1. CdCuSi3Sb5 (space group P1), temperature: 300: Boltzmann equation in PET-MAD, on a structure that the potential relaxed and DFT didn't mean LTC at room temperature (phonon Boltzmann equation, machine-learned force field) 9.18 W/m·K, lattice thermal conductivity along the most conductive direction at room temperature from the Boltzmann transport equation with a machine-learned potential 9.64 W/m·K, min. principal κ_L (300 K, BTE, MLIP) 8.86 W/m·K, κ_L,max/κ_L,min at room temperature (MLIP, BTE) 1.09, average isotopically pure lattice thermal conductivity at room temperature (BTE, machine-learning potential) 9.32 W/m·K, mean ratio of phonon linewidth to phonon frequency at room temperature from the Boltzmann equation with MLIP force constants 0.93 %
2. AgIn3Te5 (space group R3), temperature: 300: Boltzmann equation in PET-MAD, on a structure that the potential relaxed and DFT didn't mean LTC at room temperature (phonon Boltzmann equation, machine-learned force field) 0.33 W/m·K, lattice thermal conductivity along the most conductive direction at room temperature from the Boltzmann transport equation with a machine-learned potential 0.39 W/m·K, min. principal κ_L (300 K, BTE, MLIP) 0.30 W/m·K, κ_L,max/κ_L,min at room temperature (MLIP, BTE) 1.28, average isotopically pure lattice thermal conductivity at room temperature (BTE, machine-learning potential) 0.33 W/m·K, mean ratio of phonon linewidth to phonon frequency at room temperature from the Boltzmann equation with MLIP force constants 3.47 %